Simulation summary

MgScGaO₄ (Imma) by DFT (r2SCAN) => average Mg vibrational frequency ω_av 340 cm⁻¹, average Sc vibrational frequency ω_av 306 cm⁻¹, average Ga vibrational frequency ω_av 240 cm⁻¹, average O vibrational frequency ω_av 459 cm⁻¹
Al₅O₈ (P6₃mc) by DFT (r2SCAN) => average Al vibrational frequency ω_av 398 cm⁻¹, average O vibrational frequency ω_av 508 cm⁻¹
Sr₂Te₃O₈ (C2/c) by DFT (r2SCAN) => average Sr vibrational frequency ω_av 140 cm⁻¹, average Te vibrational frequency ω_av 171 cm⁻¹, average O vibrational frequency ω_av 402 cm⁻¹
CrSi₂ (Fddd) by DFT (r2SCAN) => average Cr vibrational frequency ω_av 301 cm⁻¹, average Si vibrational frequency ω_av 342 cm⁻¹
apatite-type Sr₅V₃O₁₂Br by DFT (r2SCAN) => average Sr vibrational frequency ω_av 127 cm⁻¹, average V vibrational frequency ω_av 425 cm⁻¹, average O vibrational frequency ω_av 414 cm⁻¹, average Br vibrational frequency ω_av 104 cm⁻¹
Rb₃V₅O₁₄ (P31m) by DFT (r2SCAN) => average Rb vibrational frequency ω_av 76 cm⁻¹, average V vibrational frequency ω_av 383 cm⁻¹, average O vibrational frequency ω_av 424 cm⁻¹
GaCrMoO₆ (P4₂nm) by r2SCAN+U => average Ga vibrational frequency ω_av 217 cm⁻¹, average Cr vibrational frequency ω_av 307 cm⁻¹, average Mo vibrational frequency ω_av 254 cm⁻¹, average O vibrational frequency ω_av 465 cm⁻¹
Al₂CO (Pna2₁) by DFT (r2SCAN) => average Al vibrational frequency ω_av 385 cm⁻¹, average C vibrational frequency ω_av 695 cm⁻¹, average O vibrational frequency ω_av 441 cm⁻¹
CrSnO₄ (P2₁/c) by r2SCAN+U => average Cr vibrational frequency ω_av 314 cm⁻¹, average Sn vibrational frequency ω_av 205 cm⁻¹, average O vibrational frequency ω_av 465 cm⁻¹
Ba₃Rh₂MoO₉ (P6₃/mmc) by DFT (r2SCAN) => average Ba vibrational frequency ω_av 99 cm⁻¹, average Rh vibrational frequency ω_av 251 cm⁻¹, average Mo vibrational frequency ω_av 276 cm⁻¹, average O vibrational frequency ω_av 419 cm⁻¹
CuCoPdO₄ (Imma) by r2SCAN+U => average Cu vibrational frequency ω_av 146 cm⁻¹, average Co vibrational frequency ω_av 337 cm⁻¹, average Pd vibrational frequency ω_av 262 cm⁻¹, average O vibrational frequency ω_av 494 cm⁻¹
BaTiIrO₆ (P312) by DFT (r2SCAN) => average Ba vibrational frequency ω_av 87 cm⁻¹, average Ti vibrational frequency ω_av 262 cm⁻¹, average Ir vibrational frequency ω_av 185 cm⁻¹, average O vibrational frequency ω_av 428 cm⁻¹
PtP₂ (Pnnm) by DFT (r2SCAN) => average Pt vibrational frequency ω_av 157 cm⁻¹, average P vibrational frequency ω_av 371 cm⁻¹
CaIr₂P₂ (P3₂21) by DFT (r2SCAN) => average Ca vibrational frequency ω_av 162 cm⁻¹, average Ir vibrational frequency ω_av 136 cm⁻¹, average P vibrational frequency ω_av 367 cm⁻¹
C6H4CuN5 (P-1) by r2SCAN+rVV10 => average Cu vibrational frequency ω_av 140 cm⁻¹, average C vibrational frequency ω_av 878 cm⁻¹, average N vibrational frequency ω_av 720 cm⁻¹, average H vibrational frequency ω_av 1664 cm⁻¹
Na₂MnTiS₄ (P2/m) by DFT (r2SCAN) => average Na vibrational frequency ω_av 166 cm⁻¹, average Mn vibrational frequency ω_av 147 cm⁻¹, average Ti vibrational frequency ω_av 172 cm⁻¹, average S vibrational frequency ω_av 222 cm⁻¹